Simulation summary

Q: What does r²SCAN give for V₃Mo₃Al₂ in R32?
A: The plasma energy is 2.37 eV, the Fermi velocity v_F (rms) is 2.25 ×10⁵ m/s, the resistivity–mean free path product (ρλ) is 21.4 ×10⁻¹⁶ Ω m², the lowest plasma frequency ω_p is 2.37 eV, the max. plasma freq. is 2.39 eV and the ρλ along the most favorable axis is 20.6 ×10⁻¹⁶ Ω m².

Q: What does r²SCAN give for Nb₂PtN in Cmcm?
A: The plasma energy is 3.95 eV, the Fermi velocity v_F (rms) is 4.34 ×10⁵ m/s, the resistivity–mean free path product (ρλ) is 14.6 ×10⁻¹⁶ Ω m², the lowest plasma frequency ω_p is 1.69 eV, the max. plasma freq. is 5.44 eV and the ρλ along the most favorable axis is 7.93 ×10⁻¹⁶ Ω m².